Simulation summary

Ca4CrV3O12 in P-1
functional: HSE06, on the structure from r²SCAN+U, of the electrons alone, at long wavelengths
index of refraction calculated with HSE06: 2.456
HSE06-calculated refractive-index anisotropy Δn: 0.094

Th<sub>2</sub>N<sub>2</sub>S in P-3m1, (11-20)-oriented surface, film thickness 8.0 Å
functional: r2SCAN
surface electron affinity (EA): 1.88 eV

Ba<sub>2</sub>SiSe<sub>4</sub> in P2<sub>1</sub>/m
functional: HSE06
calculated band gap E<sub>g</sub>: 3.29 eV

RaPt<sub>2</sub>S<sub>4</sub> in P2<sub>1</sub>/m
functional: HSE06
calculated band gap E<sub>g</sub>: 2.15 eV

Cd<sub>3</sub>SnTe<sub>4</sub> in R-3m
functional: PBEsol
formation energy from the elements: -0.29 eV per atom

BPS<sub>4</sub> in I222, F dopant on a S site
functional: HSE06
transition level ε(+/0) measured from the VBM: 1.07 eV
transition level ε(+/0) measured down from the CBM: 2.02 eV
transition level ε(0/-) measured from the VBM: 1.62 eV
transition level ε(0/-) measured down from the CBM: 1.47 eV

amorphous In55Zn35Al10 oxide
functional: r²SCAN+rVV10
remark: a learned potential made the glass; this method failed its lab check; its conductivities tend to be low
Allen–Feldman (AF) thermal conductivity at T = 300 K: 0.757 W m⁻¹ K⁻¹
thermal diffusivity a (T = 300 K): 0.298 mm²/s

NaErSe<sub>2</sub> in R-3m, (10-11)-oriented surface, terminated by half a plane of Na over Se, from the bulk band edges
functional: r2SCAN
remark: 4f levels left out
E<sub>vac</sub> − E<sub>VBM</sub>: 5.21 eV

AcS<sub>2</sub> in C2/m
functional: HSE06
calculated E<sub>g</sub> (direct): 2.21 eV

germanium monosulfide (100) (Pnma)/Al<sub>5</sub>C<sub>3</sub>N (0001) (P6<sub>3</sub>/mmc) interface
functional: r²SCAN+rVV10
work of separation: 0.503 J/m²
shortest interfacial contact distance: 2.80 Å
interface dipole potential: 0.117 eV

SmMnSbO in P4/nmm, absolute temperature 600 K
functional: r2SCAN
50% thermal conductivity accumulation frequency at 100 nm grain size: 71 1/cm
90% thermal conductivity accumulation frequency at 100 nm grain size: 356 1/cm

La<sub>4</sub>SnBiO in Cmcm
functional: r²SCAN+rVV10
compression modulus: 59 GPa

Ba<sub>4</sub>Bi<sub>2</sub>CdZnO<sub>12</sub> in R-3m
functional: r²SCAN+rVV10
unscreened plasma frequency along a: 2.23 eV
unscreened plasma frequency along b: 2.23 eV
ω<sub>p</sub>,c: 2.06 eV
maximum plasma frequency over all directions: 2.23 eV

MgLaY in I4mm, +3.38% shear strain between [110] and [001]
functional: rVV10
density of electronic states g(E) within roughly 0.4 eV on either side of the Fermi level: 1.244 states/eV per atom

NiV<sub>3</sub>O<sub>8</sub> in P1
functional: Boltzmann equation in r²SCAN+U
relative contribution of phonon coherences to the lattice thermal conductivity at 300 K (BTE, r2SCAN+U): 11.89 %
mean fractional linewidth ⟨Γ/ω⟩ at T = 300 K from the r2SCAN+U phonon Boltzmann equation: 3.27 %

LuTaO4 in I41/a, (001) surface, ending in 2 O over LuTa, from the bulk band edges
functional: HSE06
E<sub>vac</sub> − E<sub>VBM</sub>: 8.74 eV

LaAgSeTe in R-3m
functional: WC
calculated band gap E<sub>g</sub>: 1.30 eV

KLaMo<sub>2</sub>O<sub>8</sub> in P-3m1
functional: r2SCAN
mean Bader effective charge Q<sub>B</sub> of K: 0.90 e
mean Bader effective charge Q<sub>B</sub> of La: 2.30 e
mean Bader effective charge Q<sub>B</sub> of Mo: 2.72 e
mean Bader effective charge Q<sub>B</sub> of O: -1.08 e

TaRuN<sub>2</sub> in P321
functional: SG4
cell volume per atom: 10.9 Å3/atom

BaHfSi3O9 in P-6c2, Al on Si's site, in the growth that favours it most
functional: r²SCAN with HSE06 band edges
remark: further charges may be stable
defect formation energy at the valence band maximum (q = +1): 2.69 eV
defect formation energy at the valence band maximum (q = 0): 1.72 eV
defect formation energy at the valence band maximum (q = -1): 3.47 eV

Sr2Rh12Sn7 in P-6
functional: r2SCAN
total DOS at the Fermi energy calculated with SOC: 0.61 per eV per atom

In<sub>2</sub>AlAs<sub>3</sub> in I-4m2, vacant In site, growth conditions most conducive to defect formation
functional: r²SCAN+rVV10 with HSE06 band edges
remark: further charges may be stable
defect formation energy at the valence band maximum (q = +1): 1.68 eV
defect formation energy at the valence band maximum (q = 0): 2.54 eV
defect formation energy at the valence band maximum (q = -1): 3.15 eV
defect formation energy at the valence band maximum (q = -2): 4.06 eV
defect formation energy at the valence band maximum (q = -3): 4.81 eV

CuRhO<sub>2</sub> (01-12) (R-3m)/tin dioxide (101) (P4<sub>2</sub>/mnm) interface, coincidence cell 2
functional: r²SCAN+rVV10
work of separation: 1.68 J/m²
shortest interfacial contact distance: 1.97 Å
interface dipole potential: -1.20 eV

Nb38WO40 in P4, neutral O vacancy, O-rich
functional: r2SCAN
defect formation enthalpy ΔH<sub>f</sub>: 0.48 eV